Calculated properties

r2SCAN+SOC gives monoclinic Ge$_5$C$_3$ [Cm] (+2% isotropic strain within the (001) plane) a near-Fermi-level density of states (DOS, window half-width ≈ 0.2 eV) of 0.070 states/eV per atom.

r2SCAN+rVV10 predicts that monoclinic BiY$_6$As$_2$Te$_3$ [C2/m] has a Te 5p contribution to N(E$_F$) in states per eV per Te atom of 0.067.

DFT-r2SCAN predicts that rhombohedral WYN$_3$ [R3c] has a formation energy relative to the convex hull of 46 meV/atom, a cohesive energy per atom of 6.47 eV/atom, a D$_{calc}$ of 8.55 g cm⁻³ and a DFT+SOC formation energy of -1.166 eV/atom.

DFT-r2SCAN predicts that trigonal Ga$_6$Ni$_{10}$B [P$\bar{3}$1m] has a calculated E$_g$ of 0.0 eV.

DFT-r2SCAN gives monoclinic Cu$_3$Rh$_2$Sr$_2$ [C2/m] a Sr 4d contribution to N(E$_F$) in states per eV per Sr atom of 0.13, a Rh 4d contribution to N(E$_F$) in states per eV per Rh atom of 0.61 and a Cu 3d contribution to N(E$_F$) in states per eV per Cu atom of 0.14.

DFT (LDA) predicts that monoclinic Cu$_2$USr$_2$S$_5$ [C2/m] ([001] axis strained uniaxially by +3%) has a highest spin magnetic moment among all atomic sites of 1.725 μB.

r2SCAN+U predicts that KNaWF6 [P-31c] has a minimum W–F interatomic distance of 1.98 Å, a minimum Na–F interatomic distance of 2.31 Å and a minimum K–F interatomic distance of 2.66 Å.

r2SCAN with HSE06 band edges gives the titanium vacancy in tetragonal strontium titanate (remark: further charges may be stable; By its imaginary polar vibration the perfect crystal would distort at 0 K, and these numbers are for the undistorted form) an emission FWHM at 300 K for electron capture in charge state +1 of 0.78 eV.

DFT-HSE06 gives orthorhombic Pu$_2$ULaO$_8$ [Pmmm] a calculated minimum direct band gap of 1.64 eV.

r2SCAN+rVV10 gives C14H12CoN4 [C2/c] a Co 3d orbital occupancy per atom of 7.3, a band center ε_3d − E$_{VBM}$ of occupied Co states of -2.23 eV, a C 2p orbital occupancy per atom of 2.8, a band center ε_2p − E$_{VBM}$ of occupied C states of -5.23 eV, a N 2p orbital occupancy per atom of 3.4 and a band center ε_2p − E$_{VBM}$ of occupied N states of -5.14 eV.

B3PW91 predicts that rhombohedral Si$_3$Ge$_5$ [R3m] (+3% isotropic strain within the (0001) plane) has a calculated E$_g$^dir of 0.913 eV.

DFT-r2SCAN predicts that tetragonal CuPd$_2$La$_3$ [P4/mmm] has a CIE 1976 lightness of 76, a CIELAB red-green coordinate a* of -4, a CIELAB b* of 0.00 and a CIELAB chroma C* of 4.

DFT-HSE06 predicts that monoclinic MnAg$_2$F$_6$ [C2/m] has a calculated minimum direct band gap of 2.93 eV.

r2SCAN+rVV10 gives an orthorhombic ruthenium diboride (001)/tetragonal cadmium tin arsenide (110) junction (remark: this method failed a lab check: work of separation) a work per unit area to separate the interface into two free surfaces of 2.14 J/m^2.

rVV10 predicts that SnGeBi2Te5 [R3m] has an arithmetic mean of the Voigt and Reuss shear moduli of 13.00 GPa, an E$_{Hill}$ of 34.16 GPa, a stiffness matrix element C11 of 57.88 GPa, a stiffness matrix element C12 of 22.19 GPa and a stiffness matrix element C13 of 20.00 GPa.

a fit to the RPA's screening (on r2SCAN's bands) predicts that hexagonal Zn$_3$LaN$_3$ [P6$_3$/mmc] has a reciprocal screening length of 1.38 Å⁻¹.

DFT-r2SCAN gives Y5Ni2 [C2/c] an elastic constant C$_{44}$ of 24.0 GPa, an elastic constant C$_{55}$ of 21.6 GPa, an elastic constant C$_{66}$ of 8.0 GPa, an elastic constant C$_{15}$ of 2.9 GPa, an elastic constant C$_{25}$ of -1.5 GPa and an elastic constant C$_{35}$ of -3.1 GPa.

DFT-r2SCAN gives tetragonal Sn$_4$Ga$_3$AgSr$_2$ [P$\bar{4}$m2] a Sr 4d contribution to N(E$_F$) in states per eV per Sr atom of 0.19, an Ag 4d contribution to N(E$_F$) in states per eV per Ag atom of 0.047, a Ga 4s contribution to N(E$_F$) in states per eV per Ga atom of 0.071, a Ga 4p contribution to N(E$_F$) in states per eV per Ga atom of 0.15, a Sn 5s contribution to N(E$_F$) in states per eV per Sn atom of 0.057 and a Sn 5p contribution to N(E$_F$) in states per eV per Sn atom of 0.32.

SevenNet-0 (machine-learned potential) predicts that orthorhombic SiSn [Pnnm] has a compression modulus of 52 GPa.

DD-RSH-CAM gives the oxygen vacancy in orthorhombic AlInZnO$_4$ [Cmcm] (Wyckoff site 8g, x = 0.24, y = 0.51, z = 0.25) (remark: further charges may be stable) a (2+/0) thermodynamic transition level above the valence band edge of 3.56 eV and a (2+/0) thermodynamic transition level below the conduction band edge of 1.33 eV.

DFT-r2SCAN predicts that orthorhombic Co$_3$Ti$_2$Zr$_3$ [Cmcm] has a net magnetization of 0.0 μ_B/atom.

DFT-r2SCAN predicts that monoclinic Bi$_4$Pd$_2$Rh [C2/m] has a modulus of rigidity of 29.5 GPa, a Young's modulus of 79.0 GPa, a Poisson ratio of 0.34, a D$_{calc}$ of 11.4 g cm⁻³, a bulk modulus under hydrostatic loading of 82.9 GPa and an elastic anisotropy index Aᵁ of 1.1.

DFT-r2SCAN predicts that hexagonal Zn$_3$Cu$_2$NiSc$_3$ [P$\bar{6}$2m] has a principal component of the electric field gradient at the scandium site of 0.95 ×10²¹ V/m², an EFG asymmetry parameter η at the Sc site of 0.90, a Sc quadrupolar coupling magnitude of 5.06 MHz, a highest Sc NQR frequency of 0.990 MHz, a principal component of the electric field gradient at the nickel site of 0.44 ×10²¹ V/m² and an EFG asymmetry parameter η at the Ni site of 0.00.

r2SCAN+U gives orthorhombic MgNiCrO$_9$P$_2$ [Pnma] an effective mass of holes in the b direction of 1.9 m_0, a m*$_h$,∥c of 20 m_0 and a hole effective mass along a of 23 m_0.

DFT-r2SCAN predicts that cubic Cu$_6$LuO$_8$ [Fm$\bar{3}$m] has a Lu 5d contribution to N(E$_F$) in states per eV per Lu atom of 0.005, a Lu 4f contribution to N(E$_F$) in states per eV per Lu atom of 0.003, a Cu 3d contribution to N(E$_F$) in states per eV per Cu atom of 0.10 and an O 2p contribution to N(E$_F$) in states per eV per O atom of 0.087.

optB88-vdW predicts that orthorhombic CoIrSi$_2$ [Pmn2$_1$] has an atomic volume of 13 A^3/atom.

DFT-r2SCAN gives tetragonal Li$_{12}$Na$_3$CsGe$_4$O$_{16}$ [I4/m] a minimum Ge–O interatomic distance of 1.75 Å, a minimum Li–O interatomic distance of 1.89 Å, a minimum Na–O interatomic distance of 2.54 Å and a minimum Cs–O interatomic distance of 2.97 Å.

DFT-r2SCAN gives Pd3AgSe [Pa-3] a modulus of rigidity of 22.9 GPa, a Young's modulus of 64.8 GPa, a Poisson ratio of 0.41, a D$_{calc}$ of 10.2 g cm⁻³, a bulk modulus under hydrostatic loading of 125 GPa and an elastic anisotropy index Aᵁ of 0.34.

DFT-r2SCAN predicts that K2Cu(CO3)2 [Fdd2] has a specific heat at constant volume at 298 K of 0.702 kJ/(kg K).

DFT-r2SCAN gives Ti5WC5 [C2/m] a Ti 3d orbital occupancy per atom of 2.8, a barycentre of the filled part of the Ti 3d band referenced to the Fermi energy of -3.07 eV, a W 5d orbital occupancy per atom of 4.6, a C 2p orbital occupancy per atom of 3.4 and a barycentre of the filled part of the C 2p band referenced to the Fermi energy of -3.99 eV.

dielectric-dependent PBE0 predicts that an a-Nb$_{0.9}$Hf$_{0.1}$O$_{2.1}$N$_{0.23}$/indium arsenide gate stack (remark: a learned potential made the glass; this method failed its lab check) has a calculated band-gap energy of the gate insulator of 4.478 eV.

r2SCAN+rVV10 predicts that orthorhombic CdHgTe$_2$ [Pbcn] has a m*$_{DOS}$,h of 2.8 m_0, an effective density of states for holes at T = 300 K of 1.2e+20 cm⁻³ and an energy offset between the first and second valence bands of 0.00 eV.